Calculated properties

Task: estimate the hybrid DFT (HSE06) result for monoclinic TaTiLuO6 [P21/c].
Answer: lattice thermal conductivity along a at 300 K by the Boltzmann equation in HSE06 3.99 W/(m K), lattice thermal conductivity along b at 300 K by the Boltzmann equation in HSE06 2.69 W/(m K), lattice thermal conductivity along c at 300 K by the Boltzmann equation in HSE06 2.39 W/(m K), free path beyond which half of the heat is carried at 300 K by the Boltzmann equation in HSE06 22.3 nm, mean lattice thermal conductivity with one isotope of each element at 300 K by the Boltzmann equation in HSE06 3.03 W/(m K) and share of the heat-carrying phonons' scattering that is by four-phonon collisions at 300 K by the Boltzmann equation in HSE06 8.0 %

Q: What does hybrid DFT (HSE06) give for ZnAl2O4 spinel [Fd-3m]?
A: The lattice thermal conductivity along a at 300 K by the Boltzmann equation in HSE06 is 29.45 W/(m K), the lattice thermal conductivity along b at 300 K by the Boltzmann equation in HSE06 is 29.45 W/(m K), the lattice thermal conductivity along c at 300 K by the Boltzmann equation in HSE06 is 29.45 W/(m K), the free path beyond which half of the heat is carried at 300 K by the Boltzmann equation in HSE06 is 115.0 nm, the mean lattice thermal conductivity with one isotope of each element at 300 K by the Boltzmann equation in HSE06 is 30.33 W/(m K) and the share of the heat-carrying phonons' scattering that is by four-phonon collisions at 300 K by the Boltzmann equation in HSE06 is 2.6 %.
Experimentally, ZnAl2O4 (Fd-3m) has a thermal conductivity of 27.3 W/(m K) (ceramic, 97.0% dense, xenon flash).

Task: estimate the hybrid DFT (HSE06) result for rhombohedral ordered Ga0.5Al0.5As0.5P0.5 [R3m].
Answer: lattice thermal conductivity along a at 300 K by the Boltzmann equation in HSE06 53.29 W/(m K), lattice thermal conductivity along b at 300 K by the Boltzmann equation in HSE06 53.29 W/(m K), lattice thermal conductivity along c at 300 K by the Boltzmann equation in HSE06 46.96 W/(m K), free path beyond which half of the heat is carried at 300 K by the Boltzmann equation in HSE06 295.1 nm, mean lattice thermal conductivity with one isotope of each element at 300 K by the Boltzmann equation in HSE06 52.58 W/(m K) and share of the heat-carrying phonons' scattering that is by four-phonon collisions at 300 K by the Boltzmann equation in HSE06 8.0 %

Task: estimate the hybrid DFT (HSE06) result for Li2AgTaTe4 [P-42m].
Answer: lattice thermal conductivity along a at 300 K by the Boltzmann equation in HSE06 0.77 W/(m K), lattice thermal conductivity along b at 300 K by the Boltzmann equation in HSE06 0.77 W/(m K), lattice thermal conductivity along c at 300 K by the Boltzmann equation in HSE06 3.49 W/(m K), free path beyond which half of the heat is carried at 300 K by the Boltzmann equation in HSE06 28.1 nm, mean lattice thermal conductivity with one isotope of each element at 300 K by the Boltzmann equation in HSE06 1.69 W/(m K) and share of the heat-carrying phonons' scattering that is by four-phonon collisions in HSE06 at 300 K 24 %

Q: What does hybrid DFT (HSE06) give for hexagonal magnesium sulfide [P63mc]?
A: The lattice thermal conductivity along a at 300 K by the Boltzmann equation in HSE06 is 32.46 W/(m K), the lattice thermal conductivity along b at 300 K by the Boltzmann equation in HSE06 is 32.46 W/(m K), the lattice thermal conductivity along c at 300 K by the Boltzmann equation in HSE06 is 27.81 W/(m K), the free path beyond which half of the heat is carried at 300 K by the Boltzmann equation in HSE06 is 63.5 nm, the mean lattice thermal conductivity with one isotope of each element at 300 K by the Boltzmann equation in HSE06 is 32.67 W/(m K) and the share of the heat-carrying phonons' scattering that is by four-phonon collisions at 300 K by the Boltzmann equation in HSE06 is 11.8 %.

Task: estimate the hybrid DFT (HSE06) result for orthorhombic Ta2SrBaO7 [Immm].
Answer: lattice thermal conductivity along a at 300 K by the Boltzmann equation in HSE06 5.67 W/(m K), lattice thermal conductivity along b at 300 K by the Boltzmann equation in HSE06 4.56 W/(m K), lattice thermal conductivity along c at 300 K by the Boltzmann equation in HSE06 1.80 W/(m K), free path beyond which half of the heat is carried at 300 K by the Boltzmann equation in HSE06 10.8 nm, mean lattice thermal conductivity with one isotope of each element at 300 K by the Boltzmann equation in HSE06 4.02 W/(m K) and share of the heat-carrying phonons' scattering that is by four-phonon collisions at 300 K by the Boltzmann equation in HSE06 7.7 %